| Formula | Space group | Method | Magnetic moment [μB/formula unit] |
|---|---|---|---|
| Ce2AuP3 | Pnma | DFT (r2SCAN) | 1.93 |